Computed values

Calculations on OsCrW (space group Imma, orthorhombic) with r2SCAN meta-GGA yield a unit cell volume (12 atoms) of 168.1 Å³.
Calculations on M'-lutetium tantalate with GGA-PBEsol yield a cell volume (12 atoms) of 141.6 Å³.
Calculations on PtRuLaSi2 (space group P4/nmm, tetragonal) with HSE03 yield a volume of the conventional unit cell of 177.1 Å³, a number of atoms in the cell of 10 and a volume per atom of 17.71 Å³.
With HSE06 hybrid DFT, we obtain for CaCu4In (space group F-43m) a unit cell volume (Z = 4) of 386.5 Å³ and a volume per atom of 16.10 Å³.